compound  space group  functional  colour CIELAB (L*)  colour CIELAB (a*)  colour CIELAB (b*)  colour CIELAB (C*)
Hf2N6Sc3Zr  C2/m  r²SCAN  85  2  92  92
LaYRhZn  F-43m  r²SCAN  69  -1  -5  5
HfFe4Cu  F-43m  r²SCAN  81  -3  7  7
SrLa2Ag6  P6/mmm  r²SCAN  82  -4  11  12
YCu2Ge2  P4/nmm  r²SCAN  77  1  0.00  1
CoErGa5  P4/mmm  r²SCAN  78  0.00  -8  8
Al3SnSr2  R-3m  r²SCAN  81  2  4  5
AlV3  P4/mmm  r²SCAN  78  0.00  4  4
Ag5Ca4Mg  P4/mmm  r²SCAN  89  -2  7  7
C3La2Rh5  P4/mbm  r²SCAN  76  1  4  4
NiPS  Pmn21  r²SCAN  70  -2  -7  7
Al2Pt4ScY  P-6m2  r²SCAN  74  6  4  7
Al2In3Y3  Cmcm  r²SCAN  77  1  2  2
Co2Fe  I4/mmm  r²SCAN  83  -2  3  4
Ga4La2Rh3Zn  P-4m2  r²SCAN  81  -2  3  3
Au2BaIn  Pnma  r²SCAN  77  2  6  7